Calculated properties

We ran RPBE on the (211) facet of CoMo2B2 (space group #71) and found that its adsorption energy of whole N2 in RPBE is -0.45 eV. When the (001) facet of WTa2B2 (space group #59) is calculated with RPBE, the adsorption energy of whole N2 in RPBE is -1.75 eV.